DFT results

SnVGe2 (Pmm2); MACE-MPA-0 (machine-learned potential); conventional cell volume (4 atoms) 93.08 Å³
Ca2MgO3 (P-3m1); mBEEF; conventional cell volume (6 atoms) 75.26 Å³; volume per atom 12.54 Å³
BaIn4O8Sr (Pm); r²SCAN; conventional cell volume (14 atoms) 214.6 Å³
CsNaPdSe2 (Imm2); HSE; conventional cell volume (10 atoms) 296.4 Å³
Ge9Si (I-4); r²SCAN; conventional cell volume 450.4 Å³; number of formula units Z 2
Mg2MnCdS2Te2 (Cm); SevenNet-0 (machine-learned potential); conventional cell volume 909.2 Å³; number of formula units Z 4
FLuO (R-3m); r2SCAN+rVV10; conventional cell volume (hexagonal axes, 18 atoms) 240.8 Å³
Al4AsP3 (I-42m); MACE-MPA-0 (machine-learned potential); conventional cell volume (16 atoms) 340.6 Å³
O5V2 (P4/n); HSE; conventional cell volume (14 atoms) 195.6 Å³
Sc2Zr3N4 (P-3m1); optB88-vdW; conventional cell volume 118.5 Å³; number of atoms in the cell 9
CN2NbV2 (Amm2); GGA-PBEsol; conventional cell volume 117.3 Å³; number of atoms in the cell 12
CaLaTe4Y2 (P4/mmm); r2SCAN+rVV10; conventional cell volume 246.6 Å³; number of formula units Z 1; volume per atom 30.83 Å³
jeppeite (K2O13Ti6) (C2/m); HSE; conventional cell volume (42 atoms) 530.0 Å³
Ca4Zn (I4/m); HSEsol; conventional cell volume 351.8 Å³; number of formula units Z 2
Mn2O3Sr (Immm); r2SCAN+U; conventional cell volume (Z = 2) 157.4 Å³; volume per atom 13.12 Å³
ZrPd2NiGe4 (Pm); r²SCAN (remark: doubtful: it relaxed to a cell whose proportions differ from the given one's by over 8%); conventional cell volume (8 atoms) 134.8 Å³; volume per atom 16.85 Å³
O4VW (I-4m2); PET-MAD-S 1.6 (machine-learned potential); conventional cell volume (12 atoms) 123.8 Å³
Ir3Re (Pm-3m); r²SCAN; conventional cell volume 57.00 Å³; number of formula units Z 1
CaCdO6SrTe (Cm); MACE-MPA-0+D3(BJ) (machine-learned potential); conventional cell volume 272.1 Å³; number of formula units Z 2
FePdSb2Sr (F222); PET-OMat-S (machine-learned potential); conventional cell volume (Z = 4) 470.6 Å³
Mn3O6Zn (P2_1/c); r2SCAN+U; conventional cell volume 201.8 Å³; number of atoms in the cell 20
AlGa3NPSb2 (Pm); r²SCAN; conventional cell volume (8 atoms) 167.1 Å³; volume per atom 20.89 Å³
ReGa3 (P42/mnm); r²SCAN; conventional cell volume (16 atoms) 294.2 Å³
half-Heusler MgNiSb; r²SCAN; conventional cell volume 219.6 Å³; number of formula units Z 4